Calculated properties

Q: What does PBE give for tetragonal Cu2CdZnF8 [No. 97] (remark: another spin order may be lower)?
A: The total magnetization is 2.00 μB per formula unit.

Task: estimate the r²SCAN result for rhombohedral AgK [No. 166].
Answer: total magnetization 0.00 μB per formula unit

Task: estimate the r²SCAN result for tetragonal VNi2Te2 [No. 99].
Answer: total magnetization 1.38 μB per formula unit

Task: estimate the rev-vdW-DF2 result for trigonal Ca2CN2F2 [No. 164].
Answer: total magnetization 0.00 μB per formula unit

Task: estimate the r²SCAN result for 2H-silver gallate.
Answer: total magnetization 0.00 μB per formula unit

Task: estimate the PBEsol result for UAuSb2 [P4/nmm] (remark: not the ground state).
Answer: total magnetization 2.37 μB per formula unit

Task: estimate the r2SCAN+rVV10 result for CrSiS3 [R-3].
Answer: total magnetization 0.00 μB per formula unit

Task: estimate the r²SCAN result for CsAlSn4Ge [I-4m2].
Answer: total magnetization 0.00 μB per formula unit

Q: What does r2SCAN+rVV10 give for KInBr2 [Fm-3m]?
A: The total magnetization is 0.00 μB per formula unit.

Task: estimate the r2SCAN+rVV10 result for monoclinic InBi2Se4Cl [No. 12].
Answer: total magnetization 0.00 μB per formula unit

Q: What does r²SCAN give for orthorhombic ScYSe3 [No. 62]?
A: The total magnetization is 0.00 μB per formula unit.

Q: What does PBE give for cubic Pd2YLi [No. 225]?
A: The total magnetization is 0.00 μB per formula unit.

Task: estimate the optB86b-vdW result for orthorhombic manganese diantimonide (MnSb2) [No. 58] (remark: other calculations of this phase find no net moment).
Answer: total magnetization 1.00 μB per formula unit

Q: What does r²SCAN give for orthorhombic IrHfSi [No. 62]?
A: The total magnetization is 0.00 μB per formula unit.

Task: estimate the r²SCAN result for cubic CrAsSe [No. 198].
Answer: total magnetization 3.0 μB per formula unit

Q: What does r2SCANh give for Cd2SnGeP4 [I-4]?
A: The total magnetization is 0.00 μB per formula unit.

Q: What does r²SCAN give for orthorhombic Pt7Hf6ScGe7 [No. 44]?
A: The total magnetization is 0.00 μB per formula unit.

Task: estimate the r2SCAN+U result for CrTa2O6 [P21/c].
Answer: total magnetization 0.00 μB per formula unit

Q: What does r²SCAN give for monoclinic PuCr2K2S6 [No. 12]?
A: The total magnetization is 10.00 μB per formula unit.

Task: estimate the r²SCAN result for orthorhombic neptunium diantimonide (NpSb2) [No. 64] (remark: other calculations of this phase find no net moment).
Answer: total magnetization 3.73 μB per formula unit

Q: What does r2SCAN+rVV10 give for monoclinic Pu2AcCs3Se6 [No. 12]?
A: The total magnetization is 0.00 μB per formula unit.

Q: What does r²SCAN give for orthorhombic Ca5Sb3F [No. 62]?
A: The total magnetization is 0.00 μB per formula unit.

Task: estimate the r²SCAN result for BaAuZn2Ge [I4mm].
Answer: total magnetization 0.00 μB per formula unit

Task: estimate the r²SCAN result for orthorhombic TaHfBC [No. 63].
Answer: total magnetization 0.00 μB per formula unit